Calculated properties

AuSbS2 (C2/c) | r2SCAN | bulk modulus 11 GPa
Ca3ScAu4 (P4/mmm) | r2SCAN | bulk modulus 66 GPa
Ge2As2S5 (P-3m1) | LDA | bulk modulus 53 GPa
tetragonal ZrPdAl5 (P4/mmm, no. 123) | r2SCAN | bulk modulus 116 GPa